First-principles data

triclinic Ac$_2$AgPuO$_8$ in #2 by DFT-r2SCAN -> hull distance 62 meV per atom, E$_{coh}$ 5.47 eV/atom, density 8.18 g/cm3, formation energy E$_f$ calculated with spin–orbit coupling (SOC) -2.522 eV/atom
cubic FeNi$_3$(110)/α-B$_6$O(01-12) junction by r²SCAN+rVV10 -> closest atomic contact across the interface 1.85 Å, interfacial dipole shift -0.41 eV
rhombohedral thallium iodate in #160 by DFT-r2SCAN -> calculated direct gap E$_g$^dir 3.09 eV
Ta3V(PO4)6 in P1 by r²SCAN+U -> spin splitting between the valence band edges 1.97 eV, absolute difference between majority- and minority-spin CBM energies 0.53 eV